YCoAl4 (Pmma)
functional: DFT (r2SCAN)
density of states at the Fermi level: 0.29 per eV per atom

BaMg2Bi2(101) surface (I4/mmm), half a plane of Ba termination above Mg
functional: r2SCAN+rVV10
tensile surface stress τ averaged over in-plane directions: -0.1 N/m

Zr2Ta3Fe (R-3m)
functional: DFT (r2SCAN)
zirconium 4d occupation number per atom: 3.0
Zr 4d-band center vs. EF (occupied states): -1.43 eV
tantalum 5d occupation number per atom: 4.1
Ta 5d-band center vs. EF (occupied states): -1.76 eV
iron 3d occupation number per atom: 6.8
Fe 3d-band center vs. EF (occupied states): -1.97 eV

C4H4FN3O (P21/c), under an applied pressure of 2 GPa
functional: DFT (LDA)
hole effective mass mh* harmonically averaged over directions: 2.801 m_e

BaPd3Au2 (P6/mmm)
functional: DFT (r2SCAN)
small-sphere absorption in water over the 400–700 nm range: 16 μm²/μm³
small-sphere absorption in water over the 700–1350 nm range: 4.5 μm²/μm³

TiAl(110) (P4/mmm)/LaAlO3(110) (Pm-3m) junction
functional: r2SCAN+rVV10
remark: this method failed a lab check: work of separation
W_sep: 1.58 J/m2

PtPbBiO6 (P312), +2.4% biaxial strain parallel to (0001), zero out-of-plane strain
functional: SevenNet-0 (machine-learned potential)
lowest zone-center optical phonon frequency (negative if imaginary): 49.09 cm-1

Hf6TiIn (P4/mmm)
functional: DFT (r2SCAN)
real part ε1 of the complex permittivity for 633 nm light: -4.7
imaginary dielectric function ε2(633 nm): 22

Al2SbAs (P-4m2), As on Sb's site, in the growth that favours it most
functional: r2SCAN+rVV10 with HSE06 band edges
remark: Its formation energy is below zero at every Fermi level, so either the crystal takes up this defect in bulk, or a competing phase that would limit it isn't listed
ΔHf (EF = E_VBM + Eg/2): -0.12 eV

ordered Si0.1Ge0.9 (R3m)
functional: MACE-MPA-0 (machine-learned potential)
bulk modulus: 75 GPa

antiperovskite Sc3InN (Pm-3m)
functional: DFT (r2SCAN)
elastic shear modulus: 89.2 GPa
elastic modulus (E): 212 GPa
transverse contraction ratio: 0.19
D_calc: 4.95 g/cc
B: 113 GPa
elastic anisotropy index Aᵁ: 0.00

Ca5SnS6 (C2/m), temp. 600 K
functional: DFT (r2SCAN)
frequency below which phonons contribute 50% of κL: 62 cm-1
frequency below which phonons contribute 90% of κL: 229 cm-1

ordered Ba0.375Sr0.625Pb2 (Pm)
functional: PET-MAD-S 1.6 (machine-learned potential)
lowest zone-center optical phonon frequency (negative if imaginary): 17.51 cm-1

ordered Hg0.25Cd0.75Se (Pmn21), Se antisite on the Hg site (Se_Hg)
functional: hybrid DFT (HSE06)
(2+/+) double donor level above the valence band: 0.14 eV
(2+/+) double donor level below the conduction band: 1.00 eV
(+/0) donor level above the valence band: 0.32 eV
(+/0) donor level below the conduction band: 0.82 eV

ordered In0.5Ga0.5As (P3m1), SL with (m, n) = (2, 2)
functional: DFT-PBEsol
bulk modulus: 60 GPa

rocksalt BaO (Fm-3m), +0.8% [001] uniaxial strain
functional: SevenNet-0 (machine-learned potential)
ΔE vs. the undeformed cell: 0.350 meV per atom
uniaxial stress (+ tensile, − compressive): 0.628 GPa